PBEsol predicts that InTe [Fm-3m] (remark: the same as without the splitting, since it is a metal in PBEsol) has a highest phonon frequency as q → 0 including the nonanalytic term of 89.7 cm-1.
PBE+D3 predicts that KPb2Cl5 [P21/c, No. 14] (remark: it relaxed far from the starting structure) has a highest phonon frequency as q → 0 including the nonanalytic term of 224 cm-1.